Crystal	Space group	Method	Result
InGa₂Al₃Sb₆	P3m1	r²SCAN	volume of the conventional unit cell (12 atoms) 362.0 Å³
Ta₇NbPt₂	Amm2	HSE	volume of the conventional unit cell 348.3 Å³; number of atoms in the cell 20
AgGaAl2	R-3m	r²SCAN	volume of the conventional unit cell (hexagonal axes) 198.7 Å³; number of atoms in the cell 12
Ti₂BC	C2/m	r²SCAN	volume of the conventional unit cell (Z = 24) 1032 Å³
Na₄H₄TeS₃	Cm	r²SCAN	volume of the conventional unit cell 437.5 Å³; number of formula units Z 2
CsScS2	R3m	vdW-DF3-opt1	volume of the conventional unit cell (hexagonal axes, 12 atoms) 299.8 Å³
Tl₂Ga₂STe₃	Cmcm	GGA-PBE	volume of the conventional unit cell (32 atoms) 985.7 Å³; volume per atom 30.80 Å³
In₃BN₂P₂	P4̄m2	r2SCAN+SOC	volume of the conventional unit cell (8 atoms) 134.1 Å³
SrGa₂Te₄	Cccm	HSE	volume of the conventional unit cell (28 atoms) 941.9 Å³
B₄NP₂As	Pmm2	r²SCAN	volume of the conventional unit cell (Z = 1) 85.10 Å³
Ni5SiP	P63cm	r²SCAN	volume of the conventional unit cell (Z = 6) 450.2 Å³
InGa₂NAs₂	Cm	DFT-LDA	volume of the conventional unit cell 232.4 Å³; number of atoms in the cell 12; volume per atom 19.36 Å³
NaRhS₂	R3̄m	GGA-PBEsol	volume of the conventional unit cell (hexagonal axes, Z = 3) 208.1 Å³
Mo4Se3	R-3m	rVV10	volume of the conventional unit cell (hexagonal axes, 21 atoms) 386.6 Å³
anti-litharge CuI	-	r2SCAN+rVV10	volume of the conventional unit cell 104.4 Å³; number of atoms in the cell 4
Zr₄MnN₂	I4/mmm	r²SCAN	volume of the conventional unit cell 221.5 Å³; number of formula units Z 2; volume per atom 15.82 Å³